* monoclinic Cs2F5Lu (C2/m): r2SCAN meta-GGA max. phonon frequency 514 cm-1, average phonon frequency 177 cm-1, Debye temperature from the mean phonon frequency 339 K, largest frequency gap in the phonon band structure 139 cm-1, vibrational energy at 0 K 32.9 meV atom⁻¹, specific heat at constant volume at 298 K 0.342 J g⁻¹ K⁻¹
* trigonal Fe5Si (P-3m1): r2SCAN meta-GGA max. phonon frequency 369 cm-1, average phonon frequency 235 cm-1, Debye temperature from the mean phonon frequency 450 K, largest frequency gap in the phonon band structure 0 cm-1, vibrational energy at 0 K 43.7 meV atom⁻¹, specific heat at constant volume at 298 K 0.435 J g⁻¹ K⁻¹
* orthorhombic ClO3SeSm (Pnma): r2SCAN meta-GGA max. phonon frequency 903 cm-1, highest LO phonon frequency at Γ 903 cm-1, average phonon frequency 298 cm-1, Debye temperature from the mean phonon frequency 572 K, largest frequency gap in the phonon band structure 106 cm-1, vibrational energy at 0 K 55.4 meV atom⁻¹
* monoclinic Nb2Te3 (C2/m): r2SCAN+rVV10 max. phonon frequency 247 cm-1, average phonon frequency 141 cm-1, Debye temperature from the mean phonon frequency 271 K, largest frequency gap in the phonon band structure 0 cm-1, vibrational energy at 0 K 26.2 meV atom⁻¹, specific heat at constant volume at 298 K 0.210 J g⁻¹ K⁻¹
* trigonal O2SeSm2 (P-3m1): r2SCAN meta-GGA max. phonon frequency 545 cm-1, highest LO phonon frequency at Γ 545 cm-1, average phonon frequency 242 cm-1, Debye temperature from the mean phonon frequency 464 K, largest frequency gap in the phonon band structure 52 cm-1, vibrational energy at 0 K 45.0 meV atom⁻¹
* tetragonal Ba2Cu3O6Tm (P4/mmm): r2SCAN meta-GGA (remark: may be too low, without LO-TO splitting) max. phonon frequency 645 cm-1
* monoclinic C4H14Cl4HgN2 (P21/c): r2SCAN+rVV10 max. phonon frequency 3349 cm-1, highest LO phonon frequency at Γ 3349 cm-1, average phonon frequency 1177 cm-1, Debye temperature from the mean phonon frequency 2258 K, largest frequency gap in the phonon band structure 1357 cm-1, vibrational energy at 0 K 218.9 meV atom⁻¹
* rhombohedral Bi2HfMgO6 (R3): r2SCAN meta-GGA max. phonon frequency 697 cm-1, highest LO phonon frequency at Γ 697 cm-1, average phonon frequency 300 cm-1, Debye temperature from the mean phonon frequency 575 K, largest frequency gap in the phonon band structure 43 cm-1, vibrational energy at 0 K 55.7 meV atom⁻¹
* tetragonal CaCo2P2 (I4/mmm): r2SCAN meta-GGA max. phonon frequency 400 cm-1, average phonon frequency 252 cm-1, Debye temperature from the mean phonon frequency 483 K, largest frequency gap in the phonon band structure 52 cm-1, vibrational energy at 0 K 46.8 meV atom⁻¹, specific heat at constant volume at 298 K 0.497 J g⁻¹ K⁻¹
* orthorhombic GeLa (Cmcm): r2SCAN meta-GGA max. phonon frequency 182 cm-1, average phonon frequency 116 cm-1, Debye temperature from the mean phonon frequency 222 K, largest frequency gap in the phonon band structure 0 cm-1, vibrational energy at 0 K 21.5 meV atom⁻¹, specific heat at constant volume at 298 K 0.229 J g⁻¹ K⁻¹
* orthorhombic PPdS (Pbcn): r2SCAN+rVV10 max. phonon frequency 502 cm-1, highest LO phonon frequency at Γ 491 cm-1, average phonon frequency 270 cm-1, Debye temperature from the mean phonon frequency 517 K, largest frequency gap in the phonon band structure 28 cm-1, vibrational energy at 0 K 50.2 meV atom⁻¹
* orthorhombic C6H8MnN10O2 (Aea2): r2SCAN+rVV10 max. phonon frequency 3346 cm-1, highest LO phonon frequency at Γ 3346 cm-1, average phonon frequency 1004 cm-1, Debye temperature from the mean phonon frequency 1926 K, largest frequency gap in the phonon band structure 1342 cm-1, vibrational energy at 0 K 186.7 meV atom⁻¹
* monoclinic Ba2O5Y2 (C2/m): r2SCAN meta-GGA max. phonon frequency 572 cm-1, highest LO phonon frequency at Γ 562 cm-1, average phonon frequency 254 cm-1, Debye temperature from the mean phonon frequency 487 K, largest frequency gap in the phonon band structure 0 cm-1, vibrational energy at 0 K 47.2 meV atom⁻¹
* monoclinic Al2S5Zn2 (P21): r2SCAN meta-GGA max. phonon frequency 511 cm-1, highest LO phonon frequency at Γ 511 cm-1, average phonon frequency 254 cm-1, Debye temperature from the mean phonon frequency 488 K, largest frequency gap in the phonon band structure 45 cm-1, vibrational energy at 0 K 47.3 meV atom⁻¹
* RbZn(HSeO3)2Br (P2/c): r2SCAN meta-GGA max. phonon frequency 3190 cm-1, highest LO phonon frequency at Γ 3188 cm-1, average phonon frequency 508 cm-1, Debye temperature from the mean phonon frequency 974 K, largest frequency gap in the phonon band structure 1868 cm-1, vibrational energy at 0 K 94.4 meV atom⁻¹
* orthorhombic SSc3 (Cmcm): r2SCAN meta-GGA max. phonon frequency 306 cm-1, average phonon frequency 200 cm-1, Debye temperature from the mean phonon frequency 383 K, largest frequency gap in the phonon band structure 6 cm-1, vibrational energy at 0 K 37.1 meV atom⁻¹, specific heat at constant volume at 298 K 0.551 J g⁻¹ K⁻¹
* orthorhombic CaO4Te (Pbcn): r2SCAN meta-GGA max. phonon frequency 803 cm-1, highest LO phonon frequency at Γ 803 cm-1, average phonon frequency 381 cm-1, Debye temperature from the mean phonon frequency 731 K, largest frequency gap in the phonon band structure 36 cm-1, vibrational energy at 0 K 70.9 meV atom⁻¹
* trigonal GeIO6Rb (P312): r2SCAN meta-GGA max. phonon frequency 746 cm-1, highest LO phonon frequency at Γ 746 cm-1, average phonon frequency 391 cm-1, Debye temperature from the mean phonon frequency 751 K, largest frequency gap in the phonon band structure 55 cm-1, vibrational energy at 0 K 72.8 meV atom⁻¹
* tetragonal Cr12Ga2S24Zn3 (I-4m2): r2SCAN meta-GGA max. phonon frequency 399 cm-1, average phonon frequency 252 cm-1, Debye temperature from the mean phonon frequency 483 K, largest frequency gap in the phonon band structure 0 cm-1, vibrational energy at 0 K 46.8 meV atom⁻¹, specific heat at constant volume at 298 K 0.518 J g⁻¹ K⁻¹
* orthorhombic Cl2ORu (Immm): r2SCAN+rVV10 max. phonon frequency 912 cm-1, highest LO phonon frequency at Γ 838 cm-1, average phonon frequency 291 cm-1, Debye temperature from the mean phonon frequency 559 K, largest frequency gap in the phonon band structure 229 cm-1, vibrational energy at 0 K 54.2 meV atom⁻¹
* cubic H6NaRhSr (F-43m): r2SCAN meta-GGA max. phonon frequency 1930 cm-1, average phonon frequency 772 cm-1, Debye temperature from the mean phonon frequency 1481 K, largest frequency gap in the phonon band structure 599 cm-1, vibrational energy at 0 K 143.6 meV atom⁻¹, specific heat at constant volume at 298 K 0.507 J g⁻¹ K⁻¹
* orthorhombic BrTl: r2SCAN+rVV10 max. phonon frequency 121 cm-1, highest LO phonon frequency at Γ 121 cm-1, average phonon frequency 59 cm-1, Debye temperature from the mean phonon frequency 114 K, largest frequency gap in the phonon band structure 0 cm-1, vibrational energy at 0 K 11.0 meV atom⁻¹ [observed: BrTl (Pm-3m): zone-centre LO phonon = 101 cm⁻¹ (infrared reflectivity oscillator fit), Debye temperature = 114 K (from elastic constants)]
* C8H16N2O8S2 (P-1): r2SCAN+rVV10 max. phonon frequency 3397 cm-1, highest LO phonon frequency at Γ 3396 cm-1, average phonon frequency 1097 cm-1, Debye temperature from the mean phonon frequency 2104 K, largest frequency gap in the phonon band structure 413 cm-1, vibrational energy at 0 K 203.9 meV atom⁻¹
* orthorhombic FeO4Ta (Pbcn): r2SCAN+U max. phonon frequency 873 cm-1, average phonon frequency 372 cm-1, Debye temperature from the mean phonon frequency 713 K, largest frequency gap in the phonon band structure 0 cm-1, vibrational energy at 0 K 69.1 meV atom⁻¹, specific heat at constant volume at 298 K 0.375 J g⁻¹ K⁻¹
* rhombohedral IrMgO6Rh2 (R3): r2SCAN meta-GGA max. phonon frequency 654 cm-1, average phonon frequency 399 cm-1, Debye temperature from the mean phonon frequency 765 K, largest frequency gap in the phonon band structure 40 cm-1, vibrational energy at 0 K 74.2 meV atom⁻¹, specific heat at constant volume at 298 K 0.349 J g⁻¹ K⁻¹
* orthorhombic La3MoO7 (P212121): r2SCAN+U max. phonon frequency 782 cm-1, highest LO phonon frequency at Γ 782 cm-1, average phonon frequency 298 cm-1, Debye temperature from the mean phonon frequency 571 K, largest frequency gap in the phonon band structure 18 cm-1, vibrational energy at 0 K 55.3 meV atom⁻¹
* rhombohedral La3O6Y (R-3): r2SCAN meta-GGA max. phonon frequency 586 cm-1, highest LO phonon frequency at Γ 566 cm-1, average phonon frequency 269 cm-1, Debye temperature from the mean phonon frequency 515 K, largest frequency gap in the phonon band structure 39 cm-1, vibrational energy at 0 K 49.9 meV atom⁻¹
* orthorhombic BaCuLaTe3 (Pnma): r2SCAN+rVV10 max. phonon frequency 177 cm-1, highest LO phonon frequency at Γ 177 cm-1, average phonon frequency 96 cm-1, Debye temperature from the mean phonon frequency 184 K, largest frequency gap in the phonon band structure 0 cm-1, vibrational energy at 0 K 17.8 meV atom⁻¹
* KPt2Se3 (R-3m): r2SCAN+rVV10 max. phonon frequency 232 cm-1, highest LO phonon frequency at Γ 232 cm-1, average phonon frequency 148 cm-1, Debye temperature from the mean phonon frequency 284 K, largest frequency gap in the phonon band structure 9 cm-1, vibrational energy at 0 K 27.5 meV atom⁻¹
* wurtz-kesterite Cu2S4SiZn: r2SCAN meta-GGA max. phonon frequency 531 cm-1, highest LO phonon frequency at Γ 530 cm-1, average phonon frequency 239 cm-1, Debye temperature from the mean phonon frequency 458 K, largest frequency gap in the phonon band structure 96 cm-1, vibrational energy at 0 K 44.4 meV atom⁻¹
* NaS2 (I-42d): r2SCAN meta-GGA max. phonon frequency 473 cm-1, average phonon frequency 190 cm-1, Debye temperature from the mean phonon frequency 364 K, largest frequency gap in the phonon band structure 180 cm-1, vibrational energy at 0 K 35.3 meV atom⁻¹, specific heat at constant volume at 298 K 0.784 J g⁻¹ K⁻¹
* h-InMnO3 (P63cm): r2SCAN+U max. phonon frequency 732 cm-1, average phonon frequency 347 cm-1, Debye temperature from the mean phonon frequency 666 K, largest frequency gap in the phonon band structure 0 cm-1, vibrational energy at 0 K 64.6 meV atom⁻¹, specific heat at constant volume at 298 K 0.444 J g⁻¹ K⁻¹